DFT results

compound & symmetry & functional & result \\
\hline
Li6OsO6 & R-3 & r2SCAN meta-GGA & ⟨q_Bader⟩(Li) 0.89 e; ⟨q_Bader⟩(Os) 2.51 e; ⟨q_Bader⟩(O) -1.31 e \\
Ca2La3Pd2 & C2/m & r2SCAN meta-GGA & ⟨q_Bader⟩(Ca) 1.17 e; ⟨q_Bader⟩(La) 0.61 e; ⟨q_Bader⟩(Pd) -2.09 e \\
MoRhPt & Imm2 & r2SCAN meta-GGA & ⟨q_Bader⟩(Mo) 0.98 e; ⟨q_Bader⟩(Rh) -0.32 e; ⟨q_Bader⟩(Pt) -0.67 e \\
CaY2Au3 & P4/mmm & r2SCAN meta-GGA & ⟨q_Bader⟩(Ca) 1.39 e; ⟨q_Bader⟩(Y) 1.74 e; ⟨q_Bader⟩(Au) -1.63 e \\
Zr3VCo8 & R3m & r2SCAN meta-GGA & ⟨q_Bader⟩(Zr) 1.44 e; ⟨q_Bader⟩(V) 0.78 e; ⟨q_Bader⟩(Co) -0.64 e \\
La6Mg2N & Fm-3m & r2SCAN meta-GGA & ⟨q_Bader⟩(La) 0.59 e; ⟨q_Bader⟩(Mg) -0.75 e; ⟨q_Bader⟩(N) -1.85 e \\
CsNa2SbCl6 & R3 & r²SCAN+rVV10 & ⟨q_Bader⟩(Cs) 0.88 e; ⟨q_Bader⟩(Na) 0.88 e; ⟨q_Bader⟩(Sb) 1.70 e; ⟨q_Bader⟩(Cl) -0.72 e \\
Ti2AuIn & P4/mmm & r2SCAN meta-GGA & ⟨q_Bader⟩(Ti) 1.11 e; ⟨q_Bader⟩(Au) -1.76 e; ⟨q_Bader⟩(In) -0.45 e \\
Rb2LiTaTe4 & Fddd & r²SCAN+rVV10 & ⟨q_Bader⟩(Rb) 0.82 e; ⟨q_Bader⟩(Li) 0.86 e; ⟨q_Bader⟩(Ta) 1.41 e; ⟨q_Bader⟩(Te) -0.98 e \\
LaNi5In & P63/mmc & r2SCAN meta-GGA & ⟨q_Bader⟩(La) 1.40 e; ⟨q_Bader⟩(Ni) -0.33 e; ⟨q_Bader⟩(In) 0.23 e \\
MnFeAl4 & P4/mmm & r2SCAN meta-GGA & ⟨q_Bader⟩(Mn) -1.05 e; ⟨q_Bader⟩(Fe) -2.42 e; ⟨q_Bader⟩(Al) 0.87 e \\
MgSc2VO6 & P1 & r²SCAN+U & ⟨q_Bader⟩(Mg) 1.76 e; ⟨q_Bader⟩(Sc) 2.10 e; ⟨q_Bader⟩(V) 2.21 e; ⟨q_Bader⟩(O) -1.36 e \\
Nb3Te2Se4 & P3m1 & r²SCAN+rVV10 & ⟨q_Bader⟩(Nb) 1.42 e; ⟨q_Bader⟩(Te) -0.55 e; ⟨q_Bader⟩(Se) -0.79 e \\
NiSeO4 & Cmcm & r²SCAN+U & ⟨q_Bader⟩(Ni) 1.44 e; ⟨q_Bader⟩(Se) 2.98 e; ⟨q_Bader⟩(O) -1.11 e \\
InTe & R-3m & r²SCAN+rVV10 & ⟨q_Bader⟩(In) 0.57 e; ⟨q_Bader⟩(Te) -0.57 e \\
orthorhombic SmVO3 & - & r²SCAN+U & ⟨q_Bader⟩(Sm) 2.19 e; ⟨q_Bader⟩(V) 1.93 e; ⟨q_Bader⟩(O) -1.37 e \\
Sr2Pd3Al4Ge & P-4m2 & r2SCAN meta-GGA & ⟨q_Bader⟩(Sr) 1.37 e; ⟨q_Bader⟩(Pd) -2.22 e; ⟨q_Bader⟩(Al) 1.36 e; ⟨q_Bader⟩(Ge) -1.51 e \\
CrCoB & Pnma & r2SCAN meta-GGA & ⟨q_Bader⟩(Cr) 0.98 e; ⟨q_Bader⟩(Co) -0.26 e; ⟨q_Bader⟩(B) -0.72 e \\
RbSb(CO3)2 & C2/c & r2SCAN meta-GGA & ⟨q_Bader⟩(Rb) 0.91 e; ⟨q_Bader⟩(Sb) 2.07 e; ⟨q_Bader⟩(C) 2.31 e; ⟨q_Bader⟩(O) -1.27 e \\
La5Zn4Ga & P4/mmm & r2SCAN meta-GGA & ⟨q_Bader⟩(La) 1.13 e; ⟨q_Bader⟩(Zn) -1.09 e; ⟨q_Bader⟩(Ga) -1.27 e \\
Ba2PdPt2 & C2/c & r2SCAN meta-GGA & ⟨q_Bader⟩(Ba) 1.23 e; ⟨q_Bader⟩(Pd) -0.56 e; ⟨q_Bader⟩(Pt) -0.95 e \\
Ba5Ge4 & C2/m & r2SCAN meta-GGA & ⟨q_Bader⟩(Ba) 1.11 e; ⟨q_Bader⟩(Ge) -1.39 e \\
ZrSe3 & P21/m & r²SCAN+rVV10 & ⟨q_Bader⟩(Zr) 1.97 e; ⟨q_Bader⟩(Se) -0.66 e \\
CuMoTeO6 & P21212 & r²SCAN+U+rVV10 & ⟨q_Bader⟩(Cu) 1.32 e; ⟨q_Bader⟩(Mo) 2.75 e; ⟨q_Bader⟩(Te) 2.46 e; ⟨q_Bader⟩(O) -1.09 e \\
Ba3BiSc2O9 & P-3m1 & r2SCAN meta-GGA & ⟨q_Bader⟩(Ba) 1.59 e; ⟨q_Bader⟩(Bi) 2.62 e; ⟨q_Bader⟩(Sc) 2.09 e; ⟨q_Bader⟩(O) -1.28 e \\
Sc12Co6Pt & Im-3 & r2SCAN meta-GGA & ⟨q_Bader⟩(Sc) 1.27 e; ⟨q_Bader⟩(Co) -1.83 e; ⟨q_Bader⟩(Pt) -3.09 e \\
Sr2ReO3N & Cmcm & r2SCAN meta-GGA & ⟨q_Bader⟩(Sr) 1.58 e; ⟨q_Bader⟩(Re) 2.26 e; ⟨q_Bader⟩(O) -1.36 e; ⟨q_Bader⟩(N) -1.33 e \\
TaAsO4 & C2/m & r²SCAN+rVV10 & ⟨q_Bader⟩(Ta) 3.03 e; ⟨q_Bader⟩(As) 1.85 e; ⟨q_Bader⟩(O) -1.22 e \\
La3Ag3Ga2 & Cmcm & r2SCAN meta-GGA & ⟨q_Bader⟩(La) 1.39 e; ⟨q_Bader⟩(Ag) -0.97 e; ⟨q_Bader⟩(Ga) -0.62 e \\
TiV4Ga & Cmmm & r2SCAN meta-GGA & ⟨q_Bader⟩(Ti) 0.89 e; ⟨q_Bader⟩(V) 0.05 e; ⟨q_Bader⟩(Ga) -1.07 e \\
Ba4Fe2PtO10 & Cmce & r²SCAN+U & ⟨q_Bader⟩(Ba) 1.61 e; ⟨q_Bader⟩(Fe) 1.89 e; ⟨q_Bader⟩(Pt) 1.50 e; ⟨q_Bader⟩(O) -1.17 e \\
Ba3LaYS6 & R-3c & r²SCAN+rVV10 & ⟨q_Bader⟩(Ba) 1.50 e; ⟨q_Bader⟩(La) 1.87 e; ⟨q_Bader⟩(Y) 1.97 e; ⟨q_Bader⟩(S) -1.39 e \\